At the GW (G0W0@PBEsol) level, K2BaW2O8 [R-3m] shows a calculated band gap of 6.83 eV.